DFT (r2SCAN) predicts that zircon-type terbium phosphate (remark: 4f levels left out) has a gap slope with pressure of 31.0 meV/GPa, a calculated gap slope with log volume of -4.64 eV, a calculated least direct gap slope with log volume of -7.71 eV and a hydrostatic bulk modulus of 150 GPa.
DFT (r2SCAN) predicts that Rb4Ge3B6O17 (Cc, monoclinic) has a gap slope with pressure of 82.4 meV/GPa, a calculated gap slope with log volume of -3.51 eV, a calculated least direct gap slope with log volume of -3.45 eV and a hydrostatic bulk modulus of 42.6 GPa.
DFT (r2SCAN) predicts that Na6CoS4 (P63mc) has a gap slope with pressure of -11.7 meV/GPa, a calculated gap slope with log volume of 0.40 eV, a calculated least direct gap slope with log volume of 0.40 eV, a log moment slope with log volume of 0.02 and a hydrostatic bulk modulus of 34.5 GPa.
r2SCAN+U gives CrAsO4 (chromium arsenate) (Cmmm, orthorhombic) a gap slope with pressure of 18.1 meV/GPa, a calculated gap slope with log volume of -4.29 eV, a calculated least direct gap slope with log volume of -4.41 eV, a log moment slope with log volume of 0.17 and a hydrostatic bulk modulus of 236 GPa.